{"compound": "cesium lanthanum actinium sulfide (Cs4LaAc3S8)", "space_group": "R-3m", "method": "r²SCAN+rVV10", "La–S nearest-neighbor distance [Å]": 2.94, "Ac–S nearest-neighbor distance [Å]": 3.00, "Cs–S nearest-neighbor distance [Å]": 3.54}
{"compound": "La2NiO3F2", "space_group": "Cccm", "system": "neutral missing F atom (v_F), F-rich regime", "method": "r²SCAN+U", "change in total magnetization [Bohr magnetons]": 1}
{"compound": "magnesium aluminum vanadium oxide (MgAl4VO8)", "space_group": "R3m", "method": "HSE", "calculated electronic band gap [eV]": 2.24}
{"compound": "rutile TiO2", "method": "r²SCAN", "electron polaron level depth (E_CBM − ε_pol) [eV]": 0.72, "stabilization energy due to electron self-trapping [eV]": 0.10, "self-trapping energy E_ST of an electron polaron on a metal or metalloid atom [eV]": 0.10}
{"compound": "rocksalt LuTe", "method": "r²SCAN", "density ρ [g cm⁻³]": 9.21, "energy above the convex hull of competing phases [meV atom⁻¹]": 89, "energy of cohesion [eV atom⁻¹]": 4.53, "DOS(E_F) [per eV per atom]": 0.54}
{"compound": "Sc4SiGe3", "space_group": "Cm", "method": "MACE-MPA-0 (machine-learned potential)", "E_form [eV atom⁻¹]": -0.83}
{"compound": "Ba3P4O13", "space_group": "P-1", "system": "p-type transport", "method": "r²SCAN + SOC", "remark": "The holes are so heavy that they may hop rather than move in bands, which the calculation assumes", "thermopower S with 1e+18 carriers/cm³ at 600 K [uV/K]": 775, "thermopower S with 1e+19 carriers/cm³ at 600 K [uV/K]": 577, "thermopower S with 1e+20 carriers/cm³ at 600 K [uV/K]": 378, "thermopower S with 1e+21 carriers/cm³ at 600 K [uV/K]": 180}
{"compound": "C16H8Cl2Cu2N4O2", "space_group": "P-1", "method": "r²SCAN+rVV10", "average electron effective mass [m0]": 8.60}
{"compound": "potassium thallium uranium bromide (KTlUBr6)", "space_group": "P-31c", "method": "r²SCAN+U", "U spin moment magnitude (with SOC) [Bohr magnetons]": 1.85, "total spin moment M_spin with spin–orbit coupling (SOC) [μB per formula unit]": 1.90}
{"compound": "Cd2OSe", "space_group": "Cmc2_1", "system": "(110) facet, slab thickness = 3.6 Å", "method": "r²SCAN", "E_surf [J/m2]": 0.33}
{"compound": "magnesium cadmium telluride (MgCdTe2)", "space_group": "I-42d", "system": "interstitial H atom (H_i)", "method": "r²SCAN+rVV10 with HSE06 band edges", "(1−/1+) thermodynamic transition level above the valence band edge [eV]": 1.19, "(1−/1+) thermodynamic transition level below the conduction band edge [eV]": 1.26}
{"compound": "scandium carbide (Sc3C2)", "space_group": "R-3c", "method": "r²SCAN", "partial DOS of Sc 3d states at E_F per eV and Sc atom": 0.78, "partial DOS of C 2p states at E_F per eV and C atom": 0.14}
{"compound": "Mg-Ga-Al compound MgGa2Al", "space_group": "P4/mmm", "method": "r²SCAN", "Ga NQCC (absolute value) [MHz]": 11.9, "Ga NQR frequency ν_NQR (highest line) [MHz]": 6.15, "EFG tensor eigenvalue V_zz for Al [×10²¹ V/m²]": 0.42, "quadrupole asymmetry parameter for aluminum": 0.00, "Al NQCC (absolute value) [MHz]": 1.49, "Al NQR frequency ν_NQR (highest line) [MHz]": 0.448}
{"compound": "Tl2SiS3", "space_group": "P-1", "system": "interstitial Si, in the growth that favours it most", "method": "r²SCAN+rVV10 with HSE06 band edges", "remark": "further charges may be stable", "formation energy (charge +4, Fermi level at VBM) [eV]": -1.05, "formation energy (charge +3, Fermi level at VBM) [eV]": -0.69, "formation energy (charge +2, Fermi level at VBM) [eV]": -0.10, "formation energy (charge +1, Fermi level at VBM) [eV]": 1.03, "formation energy (charge 0, Fermi level at VBM) [eV]": 2.80}
{"compound": "film of Ni2Ge on Ge(100)", "method": "r²SCAN", "interfacial energy γ [J/m2]": 1.00}
{"compound": "barium lanthanum gallium oxide (BaLaGa3O7)", "space_group": "Cmm2", "system": "T = 300 K", "method": "r²SCAN", "lattice thermal conductivity (κ_l) along [100] [W m⁻¹ K⁻¹]": 1.9, "b-axis lattice thermal conductivity [W m⁻¹ K⁻¹]": 1.7, "lattice thermal conductivity along [001] [W m⁻¹ K⁻¹]": 1.6}
{"compound": "mercury zinc sulfide (Hg2ZnS3)", "space_group": "Cmc2_1", "method": "HSE06 + SOC", "intrinsic charge-carrier density (n_i, 900 K) [cm⁻³]": 1.2e+16}
{"compound": "Li2SrGeSe2S2", "space_group": "Fmm2", "method": "AM05", "m_h* (harmonic average over directions) [m0]": 0.716}
{"compound": "SrAu4As2", "space_group": "P42/mnm", "method": "r²SCAN", "average interband contribution to Im(ε) in the 800–2500 nm range": 23}
{"compound": "BaPrMn2O5", "space_group": "P4/mmm", "method": "r²SCAN+U", "total magnetic moment without the 4f contribution [μB per formula unit]": 0.00}
{"compound": "beta-HfMo2O8", "method": "G0W0@r²SCAN", "onset energy of fast electron-initiated impact ionization (G0W0) [eV]": 8.71, "calculated G0W0 quasiparticle gap used in the ionisation rate calculation [eV]": 4.84, "onset energy of fast impact ionization for holes (G0W0) [eV]": 17.0, "hot-electron lifetime 15 eV above the conduction band edge (G0W0) [fs]": 1.32}
{"compound": "titanium oxide (Ti3O2)", "space_group": "R-3c", "method": "r²SCAN", "elastic stiffness C11 [GPa]": 382, "elastic stiffness C12 [GPa]": 102, "elastic stiffness C13 [GPa]": 164, "elastic stiffness C33 [GPa]": 322, "elastic stiffness C44 [GPa]": 130, "elastic stiffness C14 [GPa]": -16.6}
{"compound": "LaHfAs2", "space_group": "R-3m", "method": "r²SCAN", "calculated E_gap with SO coupling [eV]": 0.00}
{"compound": "Ba2PCl(10-11)/Cs2S(001) heterojunction", "method": "r²SCAN+rVV10 with HSE06 band edges", "valence band offset E_v(film) − E_v(substrate) [eV]": 0.72, "conduction band offset E_c(film) − E_c(substrate) [eV]": -0.68}
{"compound": "tantalum niobium telluride (Ta5NbTe6)", "space_group": "P-62m", "method": "GGA-PBEsol", "v_L (polycrystal) [km s⁻¹]": 4.404, "polycrystalline transverse sound velocity [km s⁻¹]": 2.355, "θ_D from elastic constants [K]": 284.4}
{"compound": "hafnium molybdenum germanide (Hf4MoGe3)", "space_group": "I4/mcm", "method": "r²SCAN", "E_form [eV atom⁻¹]": -0.64}
{"compound": "RbPrSe2(10-14) with a NiS(10-11) overlayer", "method": "r²SCAN+rVV10", "remark": "this method failed a lab check: work of separation", "interface separation energy [J/m2]": 0.49}
{"compound": "C8H8DyNO9", "space_group": "P-1", "method": "r²SCAN+rVV10", "2p orbital population per N atom (occupied states)": 3.7, "centroid of the occupied N 2p PDOS (E_VBM = 0) [eV]": -6.46, "1s orbital population per H atom (occupied states)": 0.5, "centroid of the occupied H 1s PDOS (E_VBM = 0) [eV]": -6.55, "5d orbital population per Dy atom (occupied states)": 1.2, "centroid of the occupied Dy 5d PDOS (E_VBM = 0) [eV]": -4.52}
{"compound": "aluminum bismuth arsenide (Al2BiAs)", "space_group": "I-42d", "method": "r²SCAN+rVV10", "r2SCAN Boltzmann-transport lattice thermal conductivity κ_l along the best-conducting direction at room temperature [W m⁻¹ K⁻¹]": 20.37}
{"compound": "MgTa2O6(101) with a V3Sn(100) overlayer", "method": "r²SCAN+rVV10", "minimum distance across the interface d_min [Å]": 1.89, "interface dipole potential step ΔV [eV]": -0.31}
{"compound": "LaPdAsO", "space_group": "P4/nmm", "method": "r²SCAN", "V/N [Å³/atom]": 18.7}
{"compound": "strontium magnesium silicide (SrMg2Si2)", "space_group": "I4/mmm", "method": "r²SCAN", "elastic stiffness C11 [GPa]": 119, "elastic stiffness C12 [GPa]": 17.3, "elastic stiffness C13 [GPa]": 29.3, "elastic stiffness C33 [GPa]": 116, "elastic stiffness C44 [GPa]": 46.7, "elastic stiffness C66 [GPa]": 33.8}